First-principles data

1. ordered Al2Sn0.5Si0.5Se (I-4): HSE06 (remark: doubtful: it includes the strain energy of another functional's geometry) energy of mixing from Al2SiSe and Al2SnSe in the I-42d structure 12.09 meV/atom